Computed values

When BiCuSr [P$\bar{6}$m2, hexagonal] is calculated with DFT-PBEsol, the unit cell volume is 81.60 Å³ and the number of atoms in the cell is 3. When cubic Ag$_{2}$O is calculated with DFT-PBEsol, the unit-cell volume is 104.1 Å³ and the number of atoms in the cell is 6. We ran MACE-MPA-0 (machine-learned potential) on ZnCu$_{3}$ [Pmmm, orthorhombic] and found that its volume of the unit cell (4 atoms) is 49.97 Å³. We ran DFT-PBEsol on HfO2 [P42/nmc] and found that its volume of the conventional unit cell (Z = 2) is 64.92 Å³. When GaMn$_{2}$Ti [Fm$\bar{3}$m, cubic] is calculated with r2SCAN-L (remark: doubtful), the conventional cell volume is 209.0 Å³ and the number of formula units Z is 4. When Nb$_{3}$ZrSi$_{4}$ [Pm, monoclinic] is calculated with LAK, the unit-cell volume (Z = 1) is 130.9 Å³. When Ir$_{2}$ZrY$_{4}$ [C2/c, monoclinic] is calculated with DFT-r2SCAN, the unit cell volume is 711.8 Å³ and the number of atoms in the cell is 28. We ran DFT-r2SCAN on IrTa [Pmma, orthorhombic] and found that its unit cell volume (Z = 2) is 63.80 Å³ and its volume per atom is 15.95 Å³. When Cs3Ca2Br3Cl4 [Immm] is calculated with r2SCAN+rVV10, the volume of the unit cell (Z = 2) is 855.1 Å³. We ran rMS-RPBEl on CdLi$_{2}$SiSe$_{4}$ [I$\bar{4}$2m, tetragonal] and found that its volume of the conventional unit cell is 398.8 Å³ and its number of formula units Z is 2. When rhombohedral B$_{4}$C [R$\bar{3}$m, rhombohedral] is calculated with MS2, the unit cell volume (hexagonal axes, Z = 9) is 328.9 Å³. We ran DFT-HSE06 on FeLi$_{2}$O$_{3}$ [C2/m, monoclinic] and found that its conventional cell volume (Z = 4) is 205.0 Å³.